Calculated properties

Formula & Space group & Functional & Result \\
\hline
PbCl2 & P42/mnm & GGA-PBE & volume of the unit cell (Z = 2) 207.4 Å³ \\
Cs$_{2}$SnSb$_{2}$ & Ibam, orthorhombic & r2SCAN+rVV10 & volume of the unit cell 929.2 Å³; number of atoms in the cell 20; volume per atom 46.46 Å³ \\
SnBr$_{2}$ & I4$_{1}$/amd, tetragonal & r2SCAN+rVV10 & volume of the unit cell (Z = 4) 415.7 Å³; volume per atom 34.64 Å³ \\
PbZrO$_{4}$ & Cmmm, orthorhombic & r2SCAN+rVV10 & volume of the unit cell (12 atoms) 160.7 Å³; volume per atom 13.39 Å³ \\